Ga4NP2As in Cm, +1.2% biaxial strain in the (001) plane by GFN1-xTB (tight binding) -> lowest zone-center optical phonon frequency (negative if imaginary) 63.53 cm-1
NaHf2Cl6 in P-31m by SevenNet-0 (machine-learned potential) -> lowest zone-center optical phonon frequency (negative if imaginary) -45.33 cm-1
CaS2 in C2/c by DFT-LDA -> lowest zone-center optical phonon frequency (negative if imaginary) 103.2 cm-1
RbScGeCl6 in P312, -0.75% biaxial strain in the (10-10) plane by DFT (PBEsol) -> lowest zone-center optical phonon frequency (negative if imaginary) 23.68 cm-1
In2PbBi2 in C2/m by r2SCAN meta-GGA -> lowest zone-center optical phonon frequency (negative if imaginary) 14.75 cm-1
InSbSe4 in C2/m by PET-OMAD-S (machine-learned potential) -> lowest zone-center optical phonon frequency (negative if imaginary) 64.61 cm-1
Sn2TiS6 in C2/m by vdW-DF2 -> lowest zone-center optical phonon frequency (negative if imaginary) -153.1 cm-1
Al4PAs2Sb in P-42m by GFN1-xTB (tight binding) -> lowest zone-center optical phonon frequency (negative if imaginary) 28.25 cm-1
NbTe in P-6m2 by MACE-MPA-0 (machine-learned potential) -> lowest zone-center optical phonon frequency (negative if imaginary) 173.2 cm-1
EuAl2GaSi in I4mm by DFT (PBEsol) -> lowest zone-center optical phonon frequency (negative if imaginary) 110.0 cm-1
Cu2SiS3 in Cmc2_1, +1% uniaxial strain along [100] by r2SCAN meta-GGA -> lowest zone-center optical phonon frequency (negative if imaginary) 67.94 cm-1, average ε_∞ 7.798, direction-averaged n(0) 2.793
MgYZnGa in F-43m, on the lattice of MgYAuGa by PET-MAD-S 1.6 (machine-learned potential) -> lowest zone-center optical phonon frequency (negative if imaginary) 104.0 cm-1
MgTlBiCl6 in P312, +2.4% biaxial strain in the (11-20) plane, other dimensions held by r2SCAN meta-GGA -> lowest zone-center optical phonon frequency (negative if imaginary) 31.34 cm-1, average ε_∞ 3.152, direction-averaged n(0) 1.776
FrAu2CuSe2 in C2/m by r2SCAN meta-GGA -> lowest zone-center optical phonon frequency (negative if imaginary) 34.92 cm-1, average ε_∞ 5.318, direction-averaged n(0) 2.306
Ga2Al2As3Sb in C2, -3% biaxial strain in the (001) plane, other dimensions held by PET-OMAD-S+D3(BJ) (machine-learned potential) -> lowest zone-center optical phonon frequency (negative if imaginary) 52.10 cm-1
Sr2PtO4 in Cmmm by SG4 -> lowest zone-center optical phonon frequency (negative if imaginary) 85.25 cm-1